Computed values

Ag3CoTi4 in P4/mmm by PBEsol+DMFT => electronic specific heat coefficient Cel/T 43.968 mJ/(mol K²)
Y3GeN2 in P63/mmc by r2SCAN+rVV10, harmonic => band-edge frequency ratio f_upper/f_lower of the first phononic bandgap calculated with r2SCAN (1 if no gap exists) 1.25, zero-point energy (ZPE) calculated with r2SCAN 45.9 meV/atom, phonon entropy at 298 K calculated with r2SCAN 160.2 J/(mol K)